DFT results

Task: estimate the r²SCAN result for Ca2ScGaSe5 (space group Cmc2_1).
Answer: field gradient Vzz (Sc) 0.56 ×10²¹ V/m², field gradient's asymmetry (Sc) 0.51, quadrupole coupling size (Sc) 2.97 MHz, highest NQR line (Sc) 0.618 MHz, field gradient Vzz (Ga) -4.58 ×10²¹ V/m² and field gradient's asymmetry (Ga) 0.74

Q: What does r²SCAN give for Mg2As (space group I4/mmm)?
A: The field gradient Vzz (As) is -2.52 ×10²¹ V/m², the field gradient's asymmetry (As) is 0.00, the quadrupole coupling size (As) is 18.9 MHz and the highest NQR line (As) is 9.46 MHz.

Q: What does r²SCAN give for Sc5HfAs6 (space group C2/m)?
A: The field gradient Vzz (Hf) is 0.22 ×10²¹ V/m², the field gradient's asymmetry (Hf) is 0.05, the quadrupole coupling size (Hf) is 18.2 MHz and the highest NQR line (Hf) is 3.90 MHz.

Task: estimate the r²SCAN result for Hf4BC2 (space group Cmcm).
Answer: field gradient Vzz (B) 0.53 ×10²¹ V/m², field gradient's asymmetry (B) 0.20, quadrupole coupling size (B) 0.519 MHz, highest NQR line (B) 0.261 MHz, field gradient Vzz (C) 0.15 ×10²¹ V/m² and field gradient's asymmetry (C) 0.95

Task: estimate the r²SCAN result for SrY2Si2S8 (space group Cc).
Answer: field gradient Vzz (Sr) -3.76 ×10²¹ V/m², field gradient's asymmetry (Sr) 0.74, quadrupole coupling size (Sr) 27.7 MHz and highest NQR line (Sr) 4.41 MHz

Q: What does r²SCAN give for Ti2AlSi3 (space group Amm2)?
A: The field gradient Vzz (Al) is -0.76 ×10²¹ V/m², the field gradient's asymmetry (Al) is 0.12, the quadrupole coupling size (Al) is 2.70 MHz and the highest NQR line (Al) is 0.807 MHz.

Q: What does r²SCAN give for TiMoGe (space group Pnma)?
A: The field gradient Vzz (Ti) is 2.28 ×10²¹ V/m², the field gradient's asymmetry (Ti) is 0.45, the quadrupole coupling size (Ti) is 13.6 MHz, the highest NQR line (Ti) is 2.86 MHz, the field gradient Vzz (Mo) is -6.24 ×10²¹ V/m² and the field gradient's asymmetry (Mo) is 0.10.

Task: estimate the r²SCAN result for LiAcSi (space group P6_3/mmc).
Answer: field gradient Vzz (Si) 0.88 ×10²¹ V/m² and field gradient's asymmetry (Si) 0.00

Task: estimate the r²SCAN result for La4Mg (space group I4/m).
Answer: field gradient Vzz (La) -7.67 ×10²¹ V/m², field gradient's asymmetry (La) 0.24, quadrupole coupling size (La) 38.2 MHz, highest NQR line (La) 8.14 MHz, field gradient Vzz (Mg) 0.06 ×10²¹ V/m² and field gradient's asymmetry (Mg) 0.00

Task: estimate the r2SCAN+rVV10 result for Hg3In2Se5S (space group R3).
Answer: field gradient Vzz (S) 4.96 ×10²¹ V/m², field gradient's asymmetry (S) 0.00, quadrupole coupling size (S) 8.33 MHz and highest NQR line (S) 4.16 MHz

Task: estimate the r2SCAN+rVV10 result for Ag2SnTe2 (space group Pm).
Answer: field gradient Vzz (Sn) -7.33 ×10²¹ V/m² and field gradient's asymmetry (Sn) 0.25

Task: estimate the r2SCAN+rVV10 result for Ba2HgS5 (space group Pnma).
Answer: field gradient Vzz (Ba) -5.00 ×10²¹ V/m², field gradient's asymmetry (Ba) 0.50, quadrupole coupling size (Ba) 28.6 MHz and highest NQR line (Ba) 14.9 MHz

Q: What does r²SCAN give for Ti3Fe2Ag (space group P4/mmm)?
A: The field gradient Vzz (Fe) is 0.31 ×10²¹ V/m², the field gradient's asymmetry (Fe) is 0.00, the field gradient Vzz (Ag) is -3.97 ×10²¹ V/m² and the field gradient's asymmetry (Ag) is 0.00.

Task: estimate the r2SCAN+rVV10 result for CuPd5Te8 (space group F-43m).
Answer: field gradient Vzz (Cu) 0.00 ×10²¹ V/m²

Task: estimate the r²SCAN result for Ni6ZnP (space group R-3m).
Answer: field gradient Vzz (Zn) -1.45 ×10²¹ V/m², field gradient's asymmetry (Zn) 0.00, quadrupole coupling size (Zn) 4.29 MHz, highest NQR line (Zn) 1.29 MHz, field gradient Vzz (P) -4.04 ×10²¹ V/m² and field gradient's asymmetry (P) 0.00

Q: What does r2SCAN+rVV10 give for BaLaIr (space group R-3m)?
A: The field gradient Vzz (Ba) is -0.62 ×10²¹ V/m², the field gradient's asymmetry (Ba) is 0.00, the quadrupole coupling size (Ba) is 3.55 MHz, the highest NQR line (Ba) is 1.78 MHz, the field gradient Vzz (La) is 4.53 ×10²¹ V/m² and the field gradient's asymmetry (La) is 0.00.

Q: What does r2SCAN+rVV10 give for Fr2PtP2 (space group Cmcm)?
A: The field gradient Vzz (P) is 4.31 ×10²¹ V/m² and the field gradient's asymmetry (P) is 0.55.

Task: estimate the r²SCAN result for WC-type hafnium monosulfide (space group P-6m2).
Answer: field gradient Vzz (Hf) 5.31 ×10²¹ V/m², field gradient's asymmetry (Hf) 0.00, quadrupole coupling size (Hf) 433 MHz, highest NQR line (Hf) 92.8 MHz, field gradient Vzz (S) 1.58 ×10²¹ V/m² and field gradient's asymmetry (S) 0.00

Q: What does r2SCAN+rVV10 give for C4H4BrKN2O3 (space group P2_1/c)?
A: The field gradient Vzz (K) is 0.93 ×10²¹ V/m², the field gradient's asymmetry (K) is 0.78, the quadrupole coupling size (K) is 1.36 MHz, the highest NQR line (K) is 0.746 MHz, the field gradient Vzz (Br) is 3.59 ×10²¹ V/m² and the field gradient's asymmetry (Br) is 0.92.

Q: What does r²SCAN give for Y2NiAuC (space group P4/mmm)?
A: The field gradient Vzz (C) is -2.21 ×10²¹ V/m² and the field gradient's asymmetry (C) is 0.00.

Q: What does r²SCAN give for manganese monoboride (MnB) (space group I4_1/amd)?
A: The field gradient Vzz (Mn) is 1.61 ×10²¹ V/m², the field gradient's asymmetry (Mn) is 0.69, the quadrupole coupling size (Mn) is 12.8 MHz, the highest NQR line (Mn) is 3.57 MHz, the field gradient Vzz (B) is 0.08 ×10²¹ V/m² and the field gradient's asymmetry (B) is 0.84.

Q: What does r²SCAN give for Bi2ZnPtO6 (space group P21/c)?
A: The field gradient Vzz (Bi) is -19.3 ×10²¹ V/m², the field gradient's asymmetry (Bi) is 0.73, the quadrupole coupling size (Bi) is 197 MHz, the highest NQR line (Bi) is 31.4 MHz, the field gradient Vzz (Zn) is 2.66 ×10²¹ V/m² and the field gradient's asymmetry (Zn) is 0.99.

Q: What does r²SCAN give for Zr4PdZn (space group P4/mmm)?
A: The field gradient Vzz (Pd) is -6.88 ×10²¹ V/m², the field gradient's asymmetry (Pd) is 0.00, the quadrupole coupling size (Pd) is 110 MHz, the highest NQR line (Pd) is 32.9 MHz, the field gradient Vzz (Zn) is -1.22 ×10²¹ V/m² and the field gradient's asymmetry (Zn) is 0.00.

Task: estimate the r²SCAN result for BaTa2O3(PO4)2 (space group R-3m).
Answer: field gradient Vzz (Ba) -1.81 ×10²¹ V/m², field gradient's asymmetry (Ba) 0.00, quadrupole coupling size (Ba) 10.3 MHz, highest NQR line (Ba) 5.17 MHz, field gradient Vzz (Ta) -6.66 ×10²¹ V/m² and field gradient's asymmetry (Ta) 0.00